We ran r²SCAN + spin-orbit coupling on Bi8Se9 (R-3m) (remark: The undoped crystal's own electrons and holes change the coefficient by 10 μV/K or more up to 10²⁰ per cm³ at 300 K, up to 10²⁰ at 600 K and up to 10²⁰ at 900 K, and the second set's often at heavier doping and lower temperature too. Those values, of which some even have their sign reversed, hang on the overlap, and on giving electrons and holes the same relaxation time. r2SCAN can close a real gap. HSE06 gives these bands no gap) and found that its undoped Seebeck coefficient (a, 300 K) is 24 μV/K, its undoped Seebeck coefficient (a, 600 K) is -3 μV/K and its undoped Seebeck coefficient (a, 900 K) is -31 μV/K.
We ran HSE06 + spin-orbit coupling on Li2Si (No. 166) and found that its undoped Seebeck coefficient (300 K) is -3 μV/K, its undoped Seebeck coefficient (600 K) is -5 μV/K and its undoped Seebeck coefficient (900 K) is -7 μV/K.
When CuSrSb (No. 194) is calculated with r²SCAN + spin-orbit coupling (remark: The undoped crystal's own electrons and holes change the coefficient by 10 μV/K or more up to 10¹⁹ per cm³ at 300 K, up to 10¹⁹ at 600 K and up to 10²⁰ at 900 K, and the second set's often at heavier doping and lower temperature too. Those values hang on the overlap, and on giving electrons and holes the same relaxation time. r2SCAN can close a real gap. HSE06 gives these bands a gap of 0.23 eV), the undoped Seebeck coefficient (900 K) is 16 μV/K.
When Sn2ZnO5 (No. 63) is calculated with r²SCAN + spin-orbit coupling, the undoped Seebeck coefficient (a, 900 K) is -922 μV/K, the undoped Seebeck coefficient (b, 900 K) is -882 μV/K and the undoped Seebeck coefficient (c, 900 K) is -194 μV/K.
When TeSe2 (No. 164) is calculated with r²SCAN + spin-orbit coupling (remark: The undoped crystal's own electrons and holes change the coefficient by 10 μV/K or more up to 10¹⁹ per cm³ at 300 K, up to 10²⁰ at 600 K and up to 10²⁰ at 900 K, and the second set's often at heavier doping and lower temperature too. Those values hang on the gap, and on giving electrons and holes the same relaxation time. r2SCAN usually makes a gap too narrow. HSE06 gives these bands a gap of 0.15 eV), the undoped Seebeck coefficient (300 K) is 7 μV/K, the undoped Seebeck coefficient (600 K) is 26 μV/K and the undoped Seebeck coefficient (900 K) is 24 μV/K.
When WZnN2 (No. 194) is calculated with r²SCAN + spin-orbit coupling (remark: The undoped crystal's own electrons and holes change the coefficient by 10 μV/K or more up to 10¹⁸ per cm³ at 600 K and up to 10¹⁹ at 900 K, and the second set's often at heavier doping and lower temperature too. Those values, of which some even have their sign reversed, hang on the gap, and on giving electrons and holes the same relaxation time. r2SCAN usually makes a gap too narrow. HSE06 gives these bands a gap of 0.95 eV), the undoped Seebeck coefficient (a, 600 K) is -78 μV/K, the undoped Seebeck coefficient (a, 900 K) is -66 μV/K, the undoped Seebeck coefficient (c, 300 K) is -374 μV/K, the undoped Seebeck coefficient (c, 600 K) is -245 μV/K and the undoped Seebeck coefficient (c, 900 K) is -190 μV/K.
When discandium trisulfide (Sc2S3) (No. 12) is calculated with r²SCAN + spin-orbit coupling, the undoped Seebeck coefficient (best conducting, 600 K) is -335 μV/K, the undoped Seebeck coefficient (best conducting, 900 K) is -286 μV/K, the undoped Seebeck coefficient (second, 600 K) is -378 μV/K, the undoped Seebeck coefficient (second, 900 K) is -192 μV/K, the undoped Seebeck coefficient (third, 600 K) is -133 μV/K and the undoped Seebeck coefficient (third, 900 K) is -97 μV/K.
We ran r²SCAN + spin-orbit coupling on cubic PtBaAs (remark: The undoped crystal's own electrons and holes change the coefficient by 10 μV/K or more up to 10²¹ per cm³ at 300 K, up to 10²¹ at 600 K and up to 10²¹ at 900 K, and the second set's often at heavier doping and lower temperature too. Those values, of which some even have their sign reversed, hang on the overlap, and on giving electrons and holes the same relaxation time. r2SCAN can close a real gap. HSE06 gives these bands no gap) and found that its undoped Seebeck coefficient (300 K) is 22 μV/K, its undoped Seebeck coefficient (600 K) is 9 μV/K and its undoped Seebeck coefficient (900 K) is -8 μV/K.
We ran r²SCAN + spin-orbit coupling on SnPbTe2 (No. 160) (remark: The undoped crystal's own electrons and holes change the coefficient by 10 μV/K or more up to 10¹⁹ per cm³ at 300 K, up to 10²⁰ at 600 K and up to 10²⁰ at 900 K, and the second set's often at heavier doping and lower temperature too. Those values, of which some even have their sign reversed, hang on the gap, and on giving electrons and holes the same relaxation time. r2SCAN usually makes a gap too narrow. HSE06 gives these bands a gap of 0.16 eV) and found that its undoped Seebeck coefficient (300 K) is -22 μV/K, its undoped Seebeck coefficient (600 K) is -39 μV/K and its undoped Seebeck coefficient (900 K) is -47 μV/K.
We ran r²SCAN + spin-orbit coupling on Cd5HgO6 (No. 12) (remark: The undoped crystal's own electrons and holes change the coefficient by 10 μV/K or more up to 10²¹ per cm³ at 300 K, up to 10²¹ at 600 K and up to 10²¹ at 900 K, and the second set's often at heavier doping and lower temperature too. Those values hang on the overlap, and on giving electrons and holes the same relaxation time. r2SCAN can close a real gap) and found that its undoped Seebeck coefficient (third, 300 K) is -25 μV/K, its undoped Seebeck coefficient (third, 600 K) is -5 μV/K and its undoped Seebeck coefficient (third, 900 K) is -26 μV/K.
We ran r²SCAN + spin-orbit coupling on ordered Sn0.125Ge0.875Te (No. 160) (remark: The undoped crystal's own electrons and holes change the coefficient by 10 μV/K or more up to 10¹⁸ per cm³ at 600 K and up to 10¹⁹ at 900 K, and the second set's often at heavier doping and lower temperature too. Those values hang on the gap, and on giving electrons and holes the same relaxation time. r2SCAN usually makes a gap too narrow. HSE06 gives these bands a gap of 0.53 eV) and found that its undoped Seebeck coefficient (300 K) is 104 μV/K, its undoped Seebeck coefficient (600 K) is 90 μV/K and its undoped Seebeck coefficient (900 K) is 66 μV/K.
When InMgDy (No. 189) is calculated with r²SCAN + spin-orbit coupling (remark: The undoped crystal's own electrons and holes change the coefficient by 10 μV/K or more up to 10²⁰ per cm³ at 300 K, up to 10²¹ at 600 K and up to 10²¹ at 900 K, and the second set's often at heavier doping and lower temperature too. Those values, of which some even have their sign reversed, hang on the overlap, and on giving electrons and holes the same relaxation time. r2SCAN can close a real gap. In the DFT code and without spin-orbit coupling, HSE06 gives these bands no gap), the undoped Seebeck coefficient (a, 300 K) is -6 μV/K, the undoped Seebeck coefficient (a, 600 K) is -15 μV/K, the undoped Seebeck coefficient (a, 900 K) is -20 μV/K, the undoped Seebeck coefficient (c, 300 K) is -22 μV/K, the undoped Seebeck coefficient (c, 600 K) is -36 μV/K and the undoped Seebeck coefficient (c, 900 K) is -34 μV/K.
When chalcopyrite cadmium tin diarsenide (No. 122) is calculated with HSE06 + spin-orbit coupling, the undoped Seebeck coefficient (300 K) is -350 μV/K, the undoped Seebeck coefficient (600 K) is -181 μV/K and the undoped Seebeck coefficient (900 K) is -125 μV/K.
We ran r²SCAN + spin-orbit coupling on wurtzite CdTe (P63mc) (remark: The undoped crystal's own electrons and holes change the coefficient by 10 μV/K or more up to 10¹⁸ per cm³ at 900 K, and the second set's often at heavier doping and lower temperature too. Those values hang on the gap, and on giving electrons and holes the same relaxation time. r2SCAN usually makes a gap too narrow. HSE06 gives these bands a gap of 1.32 eV) and found that its undoped Seebeck coefficient (a, 600 K) is -616 μV/K, its undoped Seebeck coefficient (a, 900 K) is -408 μV/K, its undoped Seebeck coefficient (c, 600 K) is -687 μV/K and its undoped Seebeck coefficient (c, 900 K) is -448 μV/K.
When In2SbP (I-42d) is calculated with r²SCAN + spin-orbit coupling (remark: The undoped crystal's own electrons and holes change the coefficient by 10 μV/K or more up to 10¹⁸ per cm³ at 600 K and up to 10¹⁹ at 900 K, and the second set's often at heavier doping and lower temperature too. Those values, of which some even have their sign reversed, hang on the gap, and on giving electrons and holes the same relaxation time. r2SCAN usually makes a gap too narrow. HSE06 gives these bands a gap of 0.69 eV), the undoped Seebeck coefficient (a, 300 K) is -557 μV/K, the undoped Seebeck coefficient (a, 600 K) is -273 μV/K, the undoped Seebeck coefficient (a, 900 K) is -181 μV/K, the undoped Seebeck coefficient (c, 300 K) is -491 μV/K, the undoped Seebeck coefficient (c, 600 K) is -265 μV/K and the undoped Seebeck coefficient (c, 900 K) is -175 μV/K.
We ran r²SCAN + spin-orbit coupling on Ba3P4 (No. 43) (remark: The undoped crystal's own electrons and holes change the coefficient by 10 μV/K or more up to 10¹⁸ per cm³ at 600 K and up to 10¹⁹ at 900 K, and the second set's often at heavier doping and lower temperature too. Those values, of which some even have their sign reversed, hang on the gap, and on giving electrons and holes the same relaxation time. r2SCAN usually makes a gap too narrow. HSE06 gives these bands a gap of 1.09 eV) and found that its undoped Seebeck coefficient (600 K) is -163 μV/K and its undoped Seebeck coefficient (900 K) is -200 μV/K.